{"compound": "WMoAl10", "space_group": "P312, no. 149", "method": "EAM (force field)", "unit-cell volume [Å³]": 203.7, "number of formula units Z": 1, "volume per atom [Å³]": 16.97}
{"compound": "AuSnBi", "space_group": "P-43m, no. 215", "method": "TM", "unit-cell volume (Z = 4) [Å³]": 316.0}
{"compound": "Bi4O4TeS", "space_group": "Cmmm, no. 65", "method": "SevenNet-0 (machine-learned potential)", "unit-cell volume [Å³]": 389.0, "number of atoms in the cell": 20}
{"compound": "Ca2Sc2Si2O", "space_group": "I4/mmm, no. 139", "method": "r²SCAN", "unit-cell volume (Z = 2) [Å³]": 287.6}
{"compound": "NiCr2S4", "space_group": "I41md, no. 109", "method": "r²SCAN", "unit-cell volume [Å³]": 477.7, "number of formula units Z": 4}
{"compound": "NdRh2Si2", "space_group": "I4/mmm, no. 139", "method": "r²SCAN", "unit-cell volume [Å³]": 169.4, "number of formula units Z": 2}
{"compound": "Sc2SnSe4", "space_group": "C2/m", "method": "PET-OMAD-S (machine-learned potential)", "unit-cell volume (14 atoms) [Å³]": 358.0}
{"compound": "LaCrGe3", "space_group": "P63/mmc, no. 194", "method": "PET-OMat-S (machine-learned potential)", "unit-cell volume (10 atoms) [Å³]": 192.8}
{"compound": "Ce3Zr5O16", "space_group": "C222, no. 21", "method": "r2SCANh", "unit-cell volume (48 atoms) [Å³]": 578.9}
{"compound": "ordered Y5Ge1.5Si1.5", "space_group": "P-62m, no. 189", "method": "r²SCAN", "unit-cell volume (16 atoms) [Å³]": 399.5}
{"compound": "Cr3O8", "space_group": "P-1, no. 2", "method": "r²SCAN", "unit-cell volume [Å³]": 150.7, "number of formula units Z": 1}
{"compound": "TaP", "space_group": "I41md, no. 109", "method": "LDA", "unit-cell volume [Å³]": 121.1, "number of atoms in the cell": 8}